First-principles data

Task: estimate the r²SCAN+rVV10 result for orthorhombic HfTa2C (Cmmm).
Answer: unit cell volume 127.1 Å³ and number of formula units Z 2